Computed values

| Crystal | Space group | Functional | Result |
|---|---|---|---|
| Hf3Co8Ga | R3m, rhombohedral | r²SCAN | average atomic basin volume of hafnium from Bader analysis 13.3 Å^3; average atomic basin volume of cobalt from Bader analysis 13.0 Å^3; average atomic basin volume of gallium from Bader analysis 14.7 Å^3 |
| Y2IrAuAl4 | Amm2, orthorhombic | r²SCAN | average atomic basin volume of yttrium from Bader analysis 15.8 Å^3; average atomic basin volume of iridium from Bader analysis 37.6 Å^3; average atomic basin volume of gold from Bader analysis 34.4 Å^3; average atomic basin volume of aluminum from Bader analysis 12.5 Å^3 |
| Th2Ta6O19 | P6_3/mcm, hexagonal | r²SCAN | average atomic basin volume of thorium from Bader analysis 17.4 Å^3; average atomic basin volume of tantalum from Bader analysis 9.0 Å^3; average atomic basin volume of oxygen from Bader analysis 13.7 Å^3 |
| RbNaHgCl4 | P2_1/m, monoclinic | r²SCAN+rVV10 | average atomic basin volume of rubidium from Bader analysis 27.9 Å^3; average atomic basin volume of sodium from Bader analysis 9.7 Å^3; average atomic basin volume of mercury from Bader analysis 24.8 Å^3; average atomic basin volume of chlorine from Bader analysis 34.2 Å^3 |
| TaCo3 | I4/mmm, tetragonal | r²SCAN | average atomic basin volume of tantalum from Bader analysis 12.6 Å^3; average atomic basin volume of cobalt from Bader analysis 12.0 Å^3 |
| Zr3Mn | Cmcm | r²SCAN | average atomic basin volume of zirconium from Bader analysis 20.8 Å^3; average atomic basin volume of manganese from Bader analysis 22.9 Å^3 |
| UCo4B4 | P4_2/nmc, tetragonal | r²SCAN | average atomic basin volume of uranium from Bader analysis 16.7 Å^3; average atomic basin volume of cobalt from Bader analysis 9.8 Å^3; average atomic basin volume of boron from Bader analysis 7.9 Å^3 |
| MnSn2SbO8 | Cmmm, orthorhombic | r²SCAN+U | average atomic basin volume of manganese from Bader analysis 8.1 Å^3; average atomic basin volume of tin from Bader analysis 9.8 Å^3; average atomic basin volume of antimony from Bader analysis 8.9 Å^3; average atomic basin volume of oxygen from Bader analysis 12.7 Å^3 |